Simulation summary

Q: What does MACE-MPA-0 (machine-learned potential) give for NaAgH2O2 (space group Pm) (remark: doubtful: it relaxed to a cell whose proportions differ from the given one's by over 8%)?
A: The cell volume V is 71.28 Å³ and the number of atoms in the cell is 6.

Q: What does DFT (r2SCAN) give for InGa5(OH)6F12 (space group P-3)?
A: The volume of the conventional unit cell (30 atoms) is 307.8 Å³ and the volume per atom is 10.26 Å³.

Q: What does DFT (r2SCAN) give for MgPdZn11 (space group C2/m)?
A: The unit cell volume is 390.8 Å³ and the number of atoms in the cell is 26.

Task: estimate the MACE-MPA-0 (machine-learned potential) result for LaNb2Al4 (space group I4/mmm).
Answer: unit-cell volume 272.2 Å³ and number of atoms in the cell 14

Q: What does r²SCAN+rVV10 give for RbBO2 (space group Cmc21)?
A: The volume of the conventional unit cell (16 atoms) is 249.9 Å³ and the volume per atom is 15.62 Å³.

Task: estimate the DFT (PBEsol) result for Rb3ClBr2 (space group P-3m1).
Answer: conventional cell volume (Z = 1) 229.9 Å³

Q: What does hybrid DFT (HSE06) give for β-GaS?
A: The unit cell volume is 193.9 Å³ and the number of formula units Z is 4.

Task: estimate the DFT (PBEsol) result for RhAsS (space group P213).
Answer: unit cell volume 190.9 Å³, number of atoms in the cell 12 and volume per atom 15.91 Å³

Q: What does DFT (PBE) give for ordered NiSi0.5Ge0.5 (space group P4/mmm)?
A: The cell volume V (4 atoms) is 49.31 Å³.

Q: What does PET-OMat-S (machine-learned potential) give for Pb2BiInS5 (space group Cmc21) (remark: doubtful: it relaxed to a cell whose proportions differ from the given one's by over 8%)?
A: The cell volume V (36 atoms) is 951.2 Å³.

Task: estimate the DFT (PBEsol) result for tetragonal CrB (space group I41/amd).
Answer: unit cell volume 130.0 Å³, number of atoms in the cell 16 and volume per atom 8.126 Å³

Q: What does MACE-MPA-0 (machine-learned potential) give for CrTaN2 (space group R-3m)?
A: The volume of the unit cell (hexagonal axes) is 114.6 Å³ and the number of formula units Z is 3.